Calculated properties

When Rh4AgZn5 [P4/mmm] is calculated with r2SCAN, the volume of the conventional unit cell (Z = 1) is 137.2 Å³. When NbZrN₂ [C2/m] is calculated with PET-OMat-S (machine-learned potential), the volume of the conventional unit cell is 278.0 Å³, the number of atoms in the cell is 24 and the volume per atom is 11.58 Å³. We ran revPBE+D3 on ordered CdS₀.₇₅Se₀.₂₅ [P3m1] and found that its volume of the conventional unit cell is 204.2 Å³ and its number of atoms in the cell is 8. When TlAuI₂ [C2/m] is calculated with HSE06, the volume of the conventional unit cell is 364.3 Å³ and the number of atoms in the cell is 8. We ran HSE12 on CdPt [P4/mmm] and found that its volume of the conventional unit cell (2 atoms) is 34.03 Å³. We ran HSE06 on Ta2AlC MAX phase [P63/mmc] and found that its volume of the conventional unit cell (Z = 2) is 114.0 Å³. When ZnFe₇N₂ [I4/mmm] is calculated with r2SCAN, the volume of the conventional unit cell (Z = 2) is 222.6 Å³. We ran LDA on VFe [P4/mmm] and found that its volume of the conventional unit cell is 22.21 Å³ and its number of formula units Z is 1. When Pr₃OsI₃ [P2₁/m] is calculated with r²SCAN+rVV10, the volume of the conventional unit cell is 497.1 Å³ and the number of atoms in the cell is 14. When Sc₃Y₂Al₂N₇ [R3m] is calculated with r²SCANh+SOC, the volume of the conventional unit cell (hexagonal axes) is 476.3 Å³, the number of formula units Z is 3 and the volume per atom is 11.34 Å³. We ran PBE on KB₂PH₈ [Imm2] and found that its volume of the conventional unit cell is 303.1 Å³ and its number of atoms in the cell is 24. When Rb2PdO2 [Immm] is calculated with PBEsol, the volume of the conventional unit cell (10 atoms) is 175.2 Å³ and the volume per atom is 17.52 Å³. When HfPbO₄ [I4₁md] is calculated with PBEsol, the volume of the conventional unit cell (Z = 4) is 319.0 Å³. When triiron silicide (Fe₃Si) [P6₃/mmc] is calculated with PBEsol, the volume of the conventional unit cell is 84.76 Å³ and the number of atoms in the cell is 8. When MgPtPd2 [P4/mmm] is calculated with SOGGA11, the volume of the conventional unit cell is 61.80 Å³ and the number of formula units Z is 1. When YZr₅Al₃ [P6₃/mcm] is calculated with r2SCAN, the volume of the conventional unit cell (18 atoms) is 383.8 Å³.